First-principles data

We ran r²SCAN+U on VAm2O4 [I4/mmm] and found that its absolute local spin moment on Am including SOC is 5.45 μB and its absolute local spin moment on V including SOC is 1.43 μB. We ran r²SCAN with HSE06 band edges on interstitial H in AgCu2AsS4 [I-42m] (in the growth that favours it most) (remark: further charges may be stable) and found that its E_form (E_F at midgap) is 1.63 eV. When IrFeBr6 [P-31c] is calculated with r²SCAN+U+rVV10, the m_e* (DOS) is 22 m_e, the N_c at 300 K is 2.6e+21 cm⁻³, the energy difference from the first conduction band to the next with the same spin is 0.00 eV, the hole effective mass is 4.2 m_e, the m*_DOS,h is 9.0 m_e and the N_V (300 K) is 6.8e+20 cm⁻³. When the (011) surface of ScYO3 [Ibca] (outermost layer O, subsurface YO, from the bulk band edges) is calculated with HSE06, the valence band maximum below the vacuum level is 6.18 eV. When Pd2IrCr [P4/mmm] is calculated with r2SCAN, the density of electronic states at ε_F is 1.08 per eV per atom. We ran r2SCAN on InCd2AuS4 [I-42m] and found that its wavenumber of the lowest-lying optical phonon at the Brillouin zone centre (negative if imaginary) is -26.72 cm⁻¹. When PtMgBa3O6 [R-3c] is calculated with r2SCAN, the vibrational free energy F_vib at T = 50 K is 52 meV atom⁻¹, the vibrational free energy F_vib at T = 100 K is 50 meV atom⁻¹, the vibrational free energy F_vib at T = 200 K is 37 meV atom⁻¹, the vibrational free energy F_vib at T = 298 K is 16 meV atom⁻¹, the vibrational free energy F_vib at T = 600 K is -88 meV atom⁻¹ and the vibrational free energy F_vib at T = 1000 K is -283 meV atom⁻¹. When Zn2Be2STe3 [Pmm2] is calculated with r2SCAN, the wavenumber of the lowest-lying optical phonon at the Brillouin zone centre (negative if imaginary) is 51.38 cm⁻¹, the average lattice thermal conductivity at 300 K is 9.343 W/m·K and the average lattice thermal conductivity of the isotopically pure crystal at 300 K is 9.813 W/m·K. We ran r2SCAN on Ag3PdTi8 [P4/mmm] and found that its shortest Ti–Pd bond length is 2.78 angstrom, its nearest-neighbour Ti–Ti distance is 2.79 angstrom and its shortest Ti–Ag bond length is 2.91 angstrom. When In at the Y position in ZrYN2 [P4/mmm] (substitution level 1/8) is calculated with HISS, the density of states within about 0.4 eV of the Fermi energy is 0.172 states/eV per atom. We ran r2SCAN on Al4CuCa3 [Pmmn] and found that its colour parameter L* is 80, its CIE a* is -1, its b* (CIELAB color) is 6 and its chroma C* is 6. We ran r2SCAN on Ca5Sn3 [I4/mcm] and found that its cell volume per atom is 32.0 Å³/atom.